{"compound": "GeSi3C3Sn", "space_group": "P3m1, #156", "method": "PBE", "cell volume V (8 atoms) [Å³]": 114.3, "volume per atom [Å³]": 14.29}